DFT results

Calculations on TiSnO4 [P-3m1] with GGA-PBE yield a unit cell volume (Z = 4) of 651.8 Å³.
Calculations on Hg3Zn2STe4 [R3m] with Stillinger-Weber (force field) yield a unit-cell volume (hexagonal axes) of 878.8 Å³ and a number of atoms in the cell of 30.
With GGA-PBEsol, we obtain for Y4AuAl3 [P4/mmm] a unit cell volume of 181.4 Å³ and a number of atoms in the cell of 8.
With HSEsol, we obtain for CrF2 [P21/c] a unit-cell volume of 76.80 Å³ and a number of atoms in the cell of 6.